DFT results

We ran DFT (r2SCAN) on BaAg2InSe4 [I-42m, tetragonal] and found that its unit cell volume (16 atoms) is 438.6 Å³ and its volume per atom is 27.41 Å³.

When Pt2SSe3 [Pm] is calculated with optB88-vdW (remark: doubtful: it relaxed to a cell whose proportions differ from the given one's by over 8%), the cell volume V is 129.0 Å³ and the number of formula units Z is 1.

We ran EAM (force field) on TaPd8 [I4/mmm, tetragonal] and found that its unit-cell volume (18 atoms) is 272.7 Å³.

We ran DFT (PBE) on chalcopyrite silver aluminum sulfide [I-42d, tetragonal] and found that its unit cell volume (Z = 4) is 346.6 Å³ and its volume per atom is 21.66 Å³.

We ran hybrid DFT (HSE06) on BiCrF6 [R-3, rhombohedral] and found that its cell volume (hexagonal axes, 24 atoms) is 396.1 Å³.

When LuMnC2 [Pnma, orthorhombic] is calculated with DFT (PBE), the unit-cell volume is 165.4 Å³ and the number of atoms in the cell is 16.

We ran DFT (PBE) on erbium dialuminide [Fd-3m, cubic] and found that its cell volume (Z = 8) is 488.9 Å³.

When ZrAu [P4/nmm, tetragonal] is calculated with DFT (PBEsol), the unit-cell volume is 77.33 Å³ and the number of formula units Z is 2.

We ran DFT (r2SCAN) on AgAu2TeSe3I [Cm, monoclinic] and found that its unit cell volume is 468.1 Å³ and its number of atoms in the cell is 16.

When TiMoAl2 [Pmmm, orthorhombic] is calculated with TPSS, the volume of the conventional unit cell is 61.79 Å³ and the number of formula units Z is 1.

When Nb3CB2 [Amm2] is calculated with DFT (PBEsol), the volume of the conventional unit cell (Z = 4) is 284.9 Å³.

When Hf2CrIn [Cmmm, orthorhombic] is calculated with MACE-MPA-0 (machine-learned potential), the cell volume V (8 atoms) is 153.4 Å³.